Computed values

According to r2SCAN, teepleite (Na2[B(OH)4]Cl) (at 300 K) has a phonon frequency below which 50% of the heat is carried of 79 cm^-1.

At the r2SCAN+U level, nickel(II) sulfate (Pmn21) (at 600 K) shows a phonon frequency below which 50% of the heat is carried of 77 cm^-1 and a phonon frequency below which 90% of the heat is carried of 175 cm^-1.

At the r2SCAN level, pyrite-type zinc disulfide (at 300 K) shows a phonon frequency below which 50% of the heat is carried of 46 cm^-1 and a phonon frequency below which 90% of the heat is carried of 148 cm^-1.

According to r2SCAN, Ni5Al3 (Cmmm) (at 600 K) has a phonon frequency below which 50% of the heat is carried of 101 cm^-1 and a phonon frequency below which 90% of the heat is carried of 181 cm^-1.

At the r2SCAN level, Sc2GeO5 (C2/c) (at 300 K) shows a phonon frequency below which 50% of the heat is carried of 67 cm^-1 and a phonon frequency below which 90% of the heat is carried of 144 cm^-1.

According to r2SCAN, La2YScS6 (P21/c) (at 300 K) has a phonon frequency below which 50% of the heat is carried of 38 cm^-1 and a phonon frequency below which 90% of the heat is carried of 154 cm^-1.

At the r2SCAN+U level, MnSc2SnO6 (R3) (at 600 K) shows a phonon frequency below which 50% of the heat is carried of 70 cm^-1 and a phonon frequency below which 90% of the heat is carried of 168 cm^-1.

According to r2SCAN, Mg2Ge2As3P (C2) (at 600 K) has a phonon frequency below which 50% of the heat is carried of 44 cm^-1 and a phonon frequency below which 90% of the heat is carried of 109 cm^-1.

According to r2SCAN, SrAuScS3 (P21/m) (at 600 K) has a phonon frequency below which 50% of the heat is carried of 56 cm^-1 and a phonon frequency below which 90% of the heat is carried of 193 cm^-1.

According to r2SCAN+rVV10, MnGaSe3 (Cmc21) (at 300 K) has a phonon frequency below which 50% of the heat is carried of 48 cm^-1 and a phonon frequency below which 90% of the heat is carried of 96 cm^-1.

According to r2SCAN, SrCaF4 (I41/amd) (at 600 K) has a phonon frequency below which 50% of the heat is carried of 71 cm^-1 and a phonon frequency below which 90% of the heat is carried of 230 cm^-1.

At the r2SCAN level, Cu2Si2AsP3 (C2) (at 300 K) shows a phonon frequency below which 50% of the heat is carried of 50 cm^-1 and a phonon frequency below which 90% of the heat is carried of 113 cm^-1.

According to r2SCAN+rVV10, Na3BaSr2Sb3 (Amm2) (at 600 K) has a phonon frequency below which 50% of the heat is carried of 43 cm^-1 and a phonon frequency below which 90% of the heat is carried of 81 cm^-1.

According to r2SCAN, Ba3MgGeN4 (Pnna) (at 600 K) has a phonon frequency below which 50% of the heat is carried of 43 cm^-1 and a phonon frequency below which 90% of the heat is carried of 364 cm^-1.

According to r2SCAN, yttrium oxytungstate (P42/mnm) (at 600 K) has a phonon frequency below which 50% of the heat is carried of 65 cm^-1 and a phonon frequency below which 90% of the heat is carried of 208 cm^-1.

At the r2SCAN+U level, Mg2NiTa2O8 (C2/c) (at 600 K) shows a phonon frequency below which 50% of the heat is carried of 59 cm^-1 and a phonon frequency below which 90% of the heat is carried of 331 cm^-1.

At the r2SCAN level, MgPdF6 (P-31c) (at 300 K) shows a phonon frequency below which 50% of the heat is carried of 65 cm^-1 and a phonon frequency below which 90% of the heat is carried of 195 cm^-1.

According to r2SCAN+rVV10, Sr2CuO2Br2 (I4/mmm) (at 300 K) has a phonon frequency below which 50% of the heat is carried of 68 cm^-1 and a phonon frequency below which 90% of the heat is carried of 213 cm^-1.

At the r2SCAN level, magnesium pyrovanadate (C2/c) (at 600 K) shows a phonon frequency below which 50% of the heat is carried of 88 cm^-1 and a phonon frequency below which 90% of the heat is carried of 365 cm^-1.

At the r2SCAN level, Mg2ZnBN3 (P63/mmc) (at 600 K) shows a phonon frequency below which 50% of the heat is carried of 132 cm^-1 and a phonon frequency below which 90% of the heat is carried of 270 cm^-1.

At the r2SCAN+rVV10 level, zinc gallium telluride (I-42m) (at 600 K) shows a phonon frequency below which 50% of the heat is carried of 37 cm^-1 and a phonon frequency below which 90% of the heat is carried of 71 cm^-1.

According to r2SCAN, tetragonal lithium ytterbium fluoride (at 300 K) has a phonon frequency below which 50% of the heat is carried of 46 cm^-1 and a phonon frequency below which 90% of the heat is carried of 171 cm^-1.

At the r2SCAN+rVV10 level, PtGeS4 (C2/m) (at 300 K) shows a phonon frequency below which 50% of the heat is carried of 64 cm^-1 and a phonon frequency below which 90% of the heat is carried of 139 cm^-1.

At the r2SCAN level, Ba3Fe2O5Te (P4/mmm) (at 300 K) shows a phonon frequency below which 50% of the heat is carried of 62 cm^-1 and a phonon frequency below which 90% of the heat is carried of 274 cm^-1.